DFT results

r2SCAN gives AgCu₇ [P4/mmm, No. 123] a Cu–Cu nearest-neighbor distance of 2.50 Å and a closest Cu–Ag contact distance of 2.61 Å. r2SCAN gives the Ta 4f core level of TaNiGe [Pnma] (reference: tantalum, in space group 229) a core-level binding energy referenced to the Fermi level of 22.99 eV, a chemical shift of the core level of 1.39 eV, an initial-state contribution to the core-level shift of 1.42 eV and a BE shift due to core-hole screening of -0.03 eV. r2SCAN predicts that RhCaO₃ [P6₃22, No. 182] has a ⟨V_Bader⟩(Ca) of 12.1 Å³, a ⟨V_Bader⟩(Rh) of 11.1 Å³ and a ⟨V_Bader⟩(O) of 14.5 Å³. r2SCAN+U predicts that LiCrBO₄H [Cc, No. 9] has a mean atomic volume of 7.5 Å³/atom. r2SCAN gives Zn₃SmP₃ [P6₃/mmc, No. 194] (remark: has imaginary modes; without LO-TO splitting) an ω_max(Γ) of 349 1/cm. r2SCAN+rVV10 shifted to the HSE06 gap predicts that SbNS [P2₁/c, No. 14] has a computed absorption threshold measured from the band-gap energy of 0.41 eV, a direct absorption onset at α = 10 μm⁻¹ of 2.87 eV, a linear absorption coefficient (direct transitions, 589 nm) of 0.00 per μm and a photovoltaic efficiency limit of a 0.5 μm film from direct optical transitions of 11.2 %. r2SCAN+U predicts that MnNiMgF₆ [P3̄1c, No. 163] has a mean atomic volume of 11.6 Å³/atom. r2SCAN+rVV10 gives Y4AsPTe2 [P2/m] a bare Drude plasma energy of 3.86 eV, a smallest principal value of unscreened ħω_p of 2.81 eV, a position of the lowest plasmon resonance of 16.26 eV, an αs (opaque sample) of 62 %, a visible light transmission (VLT) through a 10 nm film of 57 % and a hyperbolic bandwidth of 0.48 eV.